Simulation summary

| Formula | Symmetry | Method | Largest thin-film piezoelectric coefficient e31,f [C m⁻²] | Energy-harvesting figure of merit FOM_max [GPa] |
|---|---|---|---|---|
| RbBe2F5 | C2 | r²SCAN | 0.06 | 0.08 |